AgAu2Bi2 in P4/mbm by DFT-r2SCAN -> wavelength at the reflectance minimum 440 nm, R_min at the reflectivity dip 62 %
Cd4ZnSe5 in I-4m2 by PET-OMat-S+D3(BJ) (machine-learned potential) (remark: without LO-TO splitting) -> top zone-centre optical mode 210 cm^-1
HfTa2 in P63/mmc by DFT-r2SCAN -> resistivity temperature coefficient α at 300 K 0.34 % per K, 77 K resistivity 28 μΩ·cm, ρ_wire (8 nm, 300 K, best of three axes) 130 μΩ·cm, current-weighted MFP at 300 K 1.0 nm, Drude scattering time τ at 300 K 3.6 fs, electronic thermal conductivity from the Wiedemann–Franz law at 300 K 5.6 W m-1 K-1
MgRhZn2 in I4/mmm by DFT-r2SCAN -> reflectance at 450 nm 44 %, reflectance at 550 nm 42 %, reflectance at 633 nm 55 %, reflectance at 650 nm 57 %
Ru2Ir2CuAl3 (10-10) in R-3m, slab thickness = 4.9 Å by DFT-PBEsol -> electron work function 4.88 eV
SbO2F in Cc by DFT-r2SCAN (remark: signs depend on the cell's orientation) -> d33 (SHG) 6.45 pm/V, d13 (SHG) 5.69 pm/V, d11 (SHG) 5.68 pm/V, d32 (SHG) 2.21 pm/V, d12 (SHG) 1.66 pm/V, d31 (SHG) 0.44 pm/V
KTiCl4 in C2/c by r2SCAN+U+rVV10 -> VBM offset between the two spin channels 1.73 eV, conduction band edge splitting ΔEc between spin channels 0.65 eV
LuTaSe4 in P2/c by TASK -> computed energy band gap 1.13 eV
Ca2PtSnO6 in P21/c, interstitial H by r2SCAN with HSE06 band edges -> luminescence band width at 300 K for capture of a hole by the defect with charge 0 0.59 eV
Sr4LaMg5 in P4/mmm by DFT-r2SCAN -> cell volume per atom 35.8 Å³ per atom
ordered Sn0.75Ge0.25O2 in Immm, F_O center, 8m position, fractional coordinates 0.27, 0, 0.19, growth conditions minimizing the defect's E_f by r2SCAN with HSE06 band edges -> defect formation energy E^f for a mid-gap Fermi level -1.03 eV
Ni5Cu2Zn2 in C2/m by DFT-r2SCAN -> main component Vzz of the EFG tensor at Cu 0.71 ×10²¹ V/m², EFG asymmetry (Cu) 0.88, magnitude of e²qQ/h at the Cu site 3.78 MHz, Cu NQR frequency ν_NQR (highest line) 2.12 MHz, main component Vzz of the EFG tensor at Zn 0.97 ×10²¹ V/m², EFG asymmetry (Zn) 0.87
Sc5Ni2 in C2/c by DFT-r2SCAN -> magnetization M 0.00 μB per atom
CuNi(CN)4 in Cmcm by r2SCAN+rVV10 and HSE06 -> εs 4.2
Ba2Zn3Al4Ge in P-4m2 by DFT-r2SCAN -> Al–Ge nearest-neighbor distance 2.65 Å, Zn–Al nearest-neighbor distance 2.65 Å, Ba–Al nearest-neighbor distance 3.43 Å
La4Pd12Ga in Im-3m by DFT-r2SCAN -> interband ε2 at 3 eV 16, interband ε2 at 5 eV 9.5
Ba4GaSb4 in P4_2/nmc by r2SCAN+rVV10 -> interband ε2 at 3 eV 6.9, interband ε2 at 5 eV 8.8
LiUO2(PO4) in P-1 by DFT-r2SCAN -> cell volume per atom 14.7 Å³ per atom
Tl2ScInF6 in R-3 by DFT-r2SCAN -> ΔE(VB1–VB2) 1.94 eV
Ni9Al2Te in P4/mmm by DFT-r2SCAN (remark: metallic, and in good metals electrons carry most of the heat) -> K/G 2.15, speed of sound (longitudinal) 6.01 km/s, transverse acoustic velocity 3.22 km/s, mean sound speed 3.59 km/s, Debye temperature TD 473 K, κ_min 1.4 W m-1 K-1
RhGe4 in P3_121 by DFT-r2SCAN -> main component Vzz of the EFG tensor at Rh 1.87 ×10²¹ V/m², EFG asymmetry (Rh) 0.83
ZnMnF4 in Pnc2 by r2SCAN+U and HSE06 -> largest longitudinal piezoelectric stress constant 0.34 C/m2, longitudinal piezoelectric d constant maximised over direction 6.5 pC/N, maximum shear piezoelectric charge constant 13.6 pC/N, unsigned hydrostatic piezo coefficient dh 1.5 pC/N, largest longitudinal open-circuit electric field per unit uniaxial stress 87.3 mV m/N, largest electromechanical coupling k_t² 1.3 %
Cs4Hg3F10 in I4/mmm by DFT-r2SCAN -> E_hull 0.0 meV atom⁻¹, E_coh per atom 3.05 eV atom⁻¹, density 6.31 g/cm³, ΔEf with SOC -2.279 eV atom⁻¹
HfTi2O6 in P1, Li_i⁰ center, 36 atoms/cell by DFT-r2SCAN -> net magnetic moment of the simulation cell (spin only) 1 μ_B, largest single-site spin moment (m_max) 0.328 μ_B